Calculated properties

TiRuGe (P-6m2, hexagonal) / GGA-PBEsol / electronic DOS in a window of about ±0.2 eV centered on the Fermi energy 0.912 states/eV per atom / average electron speed at the Fermi level 3.534 10⁵ m/s / isotropic shear modulus μ (Hill approximation) 42.47 GPa / polycrystalline Young's modulus (Hill) 118.7 GPa / elastic stiffness constant C11 325.5 GPa / elastic stiffness constant C12 240.7 GPa
AuSnBi (F-43m) / rev-vdW-DF2 / electronic DOS in a window of about ±0.2 eV centered on the Fermi energy 0.407 states/eV per atom / average electron speed at the Fermi level 7.294 10⁵ m/s / ΔE relative to I4mm -28.17 meV/atom
Ta3TiC4(11-20) surface (R-3m, rhombohedral), film 4.7 angstroms in thickness / GGA-PBEsol / electronic DOS in a window of about ±0.2 eV centered on the Fermi energy 0.630 states/eV per atom
Zr3S2Se2Te2 (P3m1, trigonal) / vdW-DF / electronic DOS in a window of about ±0.2 eV centered on the Fermi energy 0.228 states/eV per atom
ZrInSn2 (P4/mmm, tetragonal) / r²SCAN / electronic DOS in a window of about ±0.2 eV centered on the Fermi energy 0.675 states/eV per atom / average electron speed at the Fermi level 5.966 10⁵ m/s / direction-averaged ω_p 6.475 eV / intraband plasma frequency ω_p (E ∥ ab) 6.384 eV / Drude plasma frequency for light polarized along c 6.654 eV / ρ_0λ averaged over transport directions 9.520 10⁻¹⁶ Ω m²
MgGa2 (P6_3/mmc, hexagonal) / optB86b-vdW / electronic DOS in a window of about ±0.2 eV centered on the Fermi energy 0.271 states/eV per atom
Sr3Zn2Sn2 (Immm), +3% biaxial strain in the (001) plane / r²SCAN / electronic DOS in a window of about ±0.2 eV centered on the Fermi energy 0.351 states/eV per atom / strain energy E_s 12.72 meV/atom / average in-plane stress (σ_xx + σ_yy)/2 (tensile > 0) 2.253 GPa
Pb2ZrNbO6 (R3m) / r²SCAN / electronic DOS in a window of about ±0.2 eV centered on the Fermi energy 0.401 states/eV per atom
ZrAu3S4 (P-43m, cubic) / GGA-PBEsol / electronic DOS in a window of about ±0.2 eV centered on the Fermi energy 0.870 states/eV per atom / isotropic shear modulus μ (Hill approximation) 14.75 GPa / polycrystalline Young's modulus (Hill) 38.21 GPa / elastic stiffness constant C11 70.10 GPa / elastic stiffness constant C12 11.54 GPa / elastic stiffness constant C44 8.97 GPa
YSc2Cu(110) surface (Cmcm, orthorhombic), film 4.2 angstroms in thickness / vdW-DF2 / electronic DOS in a window of about ±0.2 eV centered on the Fermi energy 1.472 states/eV per atom
La3In2 (Immm, orthorhombic) / r²SCAN / electronic DOS in a window of about ±0.2 eV centered on the Fermi energy 0.776 states/eV per atom / direction-averaged ω_p 2.757 eV / ρ_0λ averaged over transport directions 24.34 10⁻¹⁶ Ω m²
Sc3RuGa2Zn3 (P-62m, hexagonal) / DFT-LDA / electronic DOS in a window of about ±0.2 eV centered on the Fermi energy 0.918 states/eV per atom
Pt2Si3 (P6_3/mmc, hexagonal), +1% strain applied along the [11-20] axis / GGA-PBEsol / electronic DOS in a window of about ±0.2 eV centered on the Fermi energy 0.289 states/eV per atom / strain energy E_s 0.463 meV/atom / σ (uniaxial, tension positive) 0.987 GPa
AuPd2Sn2Sb (R-3m, rhombohedral), constrained to the AuIn2Sn2Sb lattice / r2SCAN+SOC (remark: doubtful) / electronic DOS in a window of about ±0.2 eV centered on the Fermi energy 0.511 states/eV per atom
CsKO2Cl (Cm) / WC / electronic DOS in a window of about ±0.2 eV centered on the Fermi energy 1.801 states/eV per atom
BaCa4Mg (P4/mmm, tetragonal) / GAM / electronic DOS in a window of about ±0.2 eV centered on the Fermi energy 1.194 states/eV per atom
MgCo2O3 (Cmmm, orthorhombic) / r²SCAN / electronic DOS in a window of about ±0.2 eV centered on the Fermi energy 0.635 states/eV per atom / spin polarization near the Fermi level -74.11 % / largest single-site spin moment (m_max) 2.187 μB
anti-rutile Ti2N, (100) biaxial strain, ε = -2.4% / GGA-PBEsol (remark: doubtful: the average over energy may be far from the value at the Fermi level itself, and can even change the other way) / electronic DOS in a window of about ±0.2 eV centered on the Fermi energy 0.476 states/eV per atom
Hf2C3 (Cmcm, orthorhombic) / r²SCAN / electronic DOS in a window of about ±0.2 eV centered on the Fermi energy 0.128 states/eV per atom
TaWMoS6 (Cm, monoclinic), (001) biaxial strain, ε = +1% / DFT-LDA / electronic DOS in a window of about ±0.2 eV centered on the Fermi energy 0.306 states/eV per atom
IrSi2 (I4/mcm, tetragonal) / r2SCAN+rVV10 / electronic DOS in a window of about ±0.2 eV centered on the Fermi energy 0.270 states/eV per atom
Ca3CdO (Pm-3m) / r²SCAN / electronic DOS in a window of about ±0.2 eV centered on the Fermi energy 0.521 states/eV per atom
Ta6V2Pd (Immm, orthorhombic), +1% strain applied along the [010] axis / GGA-PBEsol / electronic DOS in a window of about ±0.2 eV centered on the Fermi energy 0.884 states/eV per atom / strain energy E_s 1.059 meV/atom / σ (uniaxial, tension positive) 1.938 GPa
HfAu4Cd (C2/m, monoclinic), constrained to the HfAu4Zn lattice / vdW-DF-cx / electronic DOS in a window of about ±0.2 eV centered on the Fermi energy 0.300 states/eV per atom
LaPtNiZn (R3m, rhombohedral) / HSE / electronic DOS in a window of about ±0.2 eV centered on the Fermi energy 0.373 states/eV per atom / average electron speed at the Fermi level 5.417 10⁵ m/s
Ag4Cu, (001)-oriented film, ~11 Å slab cut parallel to {103} of the tetragonal parent structure, with Zn occupying the outermost Ag sites / GGA-PBEsol / electronic DOS in a window of about ±0.2 eV centered on the Fermi energy 0.351 states/eV per atom
Ca2LaAg2Ge2, (11-20)-oriented film, thickness ≈ 11 Å, indices referred to the ordered cell, Li substituted for the outermost Ag / HSE / electronic DOS in a window of about ±0.2 eV centered on the Fermi energy 0.351 states/eV per atom
TaW2S3Se3 (Cm, monoclinic), 2D sheet, thickness of 2 layers / r2SCAN+D3(BJ) / electronic DOS in a window of about ±0.2 eV centered on the Fermi energy 0.318 states/eV per atom
BaMgAgGa(11-20) surface (R3m, rhombohedral), film 7.0 angstroms in thickness / r²SCAN / electronic DOS in a window of about ±0.2 eV centered on the Fermi energy 0.709 states/eV per atom
Mg2PtZn (Fm-3m) / rSCAN / electronic DOS in a window of about ±0.2 eV centered on the Fermi energy 0.281 states/eV per atom / average electron speed at the Fermi level 11.53 10⁵ m/s
Zr2Ti2GeSi (P4mm, tetragonal), (001) biaxial strain, ε = +2% / rVV10 / electronic DOS in a window of about ±0.2 eV centered on the Fermi energy 0.926 states/eV per atom / strain energy E_s 10.71 meV/atom / average in-plane stress (σ_xx + σ_yy)/2 (tensile > 0) 4.606 GPa
CoPt6Ni (P4/mmm) / GGA-PBEsol / electronic DOS in a window of about ±0.2 eV centered on the Fermi energy 1.333 states/eV per atom / spin polarization near the Fermi level -30.72 % / largest single-site spin moment (m_max) 1.972 μB / M_orb for the most magnetic atomic species 0.004 μB / isotropic shear modulus μ (Hill approximation) 110.0 GPa / polycrystalline Young's modulus (Hill) 290.7 GPa